DFT results

Formula; Symmetry; Method; Remark; Result
Au3Sr4Sb; I4/mmm, #139; HSE06; -; "cell volume V 475.0 Å³; number of formula units Z 2; volume per atom 29.69 Å³"
CdSn2Cl6; P-31m; LDA; -; cell volume V (9 atoms) 235.0 Å³
HoFe3C2; P6/mmm; r²SCAN; doubtful; "cell volume 61.82 Å³; number of atoms in the cell 6"
rock-salt TiN; Fm-3m; LDA; -; "unit cell volume 73.06 Å³; number of atoms in the cell 8"
Al8NiY2; P4/mmm, #123; r²SCAN; -; "volume of the unit cell 196.6 Å³; number of atoms in the cell 11; volume per atom 17.87 Å³"
VHf2ScC4; P2/m, #10; SevenNet-0 (machine-learned potential); -; "cell volume 93.83 Å³; number of formula units Z 1"
In4O11N2; P2/c, #13; rev-vdW-DF2; -; unit cell volume (34 atoms) 452.9 Å³
Hf4C3O; Cmmm, #65; r²SCAN; -; "unit cell volume 197.0 Å³; number of atoms in the cell 16"
AlZn2CsTe4; P2, #3; r²SCAN; -; volume of the unit cell (Z = 1) 315.1 Å³
sodium bismuthide; P-3c1, #165; r2SCAN+D4; -; "unit cell volume 730.8 Å³; number of formula units Z 6; volume per atom 30.45 Å³"
Fe2CoGe; F-43m; r²SCAN; -; cell volume (Z = 4) 184.5 Å³
Ti2CN; P4/mmm, #123; LDA; -; conventional cell volume (Z = 1) 37.47 Å³